YZrB4 [P6/mmm, no. 191]
functional: anisotropic Eliashberg theory in r2SCAN
T_c (anisotropic Eliashberg, r2SCAN, any SOC correction included): 0.0 K

AlSi2 [I4_1/amd, no. 141], spin-orbit: if heavy
functional: anisotropic Eliashberg theory in r2SCAN
T_c (anisotropic Eliashberg, r2SCAN, any SOC correction included): 0.6 K